First-principles data

## chalcopyrite AgInS2 [I-42d], Mo on Ag's site
the study of a defect (r²SCAN, along one configuration coordinate) results
defect luminescence FWHM at room temperature: 0.33 eV
defect electron-phonon coupling strength (Huang-Rhys S): 14.3